Computed values

AgAlSnSe$_{4}$ [I$\bar{4}$], p-type transport
functional: HSE06+SOC
largest ratio of power factor to scattering time at 300 K: 20 ×10¹⁰ W/(m K² s)
largest ratio of power factor to scattering time at 600 K: 35 ×10¹⁰ W/(m K² s)
largest ratio of power factor to scattering time at 900 K: 42 ×10¹⁰ W/(m K² s)

behierite (tantalum borate), conduction-band electrons
functional: HSE06+SOC
largest ratio of power factor to scattering time at 300 K: 29 ×10¹⁰ W/(m K² s)
largest ratio of power factor to scattering time at 600 K: 40 ×10¹⁰ W/(m K² s)
largest ratio of power factor to scattering time at 900 K: 43 ×10¹⁰ W/(m K² s)